DFT-r2SCAN gives CaSnS3 (R-3c) a lowest optical phonon at the zone centre (negative if imaginary) of -134.4 cm⁻¹.

DFT-PBEsol gives LaAu2AgAl2 (P-3m1) a lowest optical phonon at the zone centre (negative if imaginary) of 67.51 cm⁻¹, a resistivity from phonons at 300 K (in the basal plane) of 18.31 μΩ cm, a resistivity from phonons at 300 K (along c) of 58.64 μΩ cm, an electron-phonon coupling constant λ of 0.564 and an electrons' mean free path at 300 K of 6.527 nm.

DFT-PBEsol predicts that B2AsSb (R3m) (-1.5% uniaxial strain along [1-100]) has a lowest optical phonon at the zone centre (negative if imaginary) of 109.0 cm⁻¹, a mean lattice thermal conductivity at 300 K of 293.7 W/(m K), a lattice thermal conductivity across the c axis at 300 K of 343.4 W/(m K), a lattice thermal conductivity along the c axis at 300 K of 194.2 W/(m K) and a mean lattice thermal conductivity at 300 K with a single isotope of each element of 366.0 W/(m K).

DFT-HSE06 gives WNi3 (P6_3/mmc) a lowest optical phonon at the zone centre (negative if imaginary) of 99.26 cm⁻¹.